First-principles data

With r2SCAN, we obtain for monoclinic Ag2CaSrF6 [P21/c, no. 14] a single-crystal elastic constant C46 of 1.6 GPa.
With r2SCAN, we obtain for triclinic Pt5Pd2Co2 [P-1, no. 2] a single-crystal elastic constant C24 of -0.9 GPa, a single-crystal elastic constant C25 of 28.2 GPa, a single-crystal elastic constant C26 of 1.6 GPa, a single-crystal elastic constant C34 of 0.1 GPa, a single-crystal elastic constant C35 of -12.4 GPa and a single-crystal elastic constant C36 of -1.5 GPa.
Calculations on chalcopyrite InAgS2 with r2SCAN yield a single-crystal elastic constant C11 of 70.9 GPa, a single-crystal elastic constant C12 of 53.6 GPa, a single-crystal elastic constant C13 of 53.5 GPa, a single-crystal elastic constant C33 of 69.2 GPa, a single-crystal elastic constant C44 of 20.8 GPa and a single-crystal elastic constant C66 of 23.1 GPa.
With r2SCAN+rVV10, we obtain for orthorhombic CdHg2SeS2 [Cmc21, no. 36] a single-crystal elastic constant C44 of 11.7 GPa, a single-crystal elastic constant C55 of 11.7 GPa and a single-crystal elastic constant C66 of 12.6 GPa.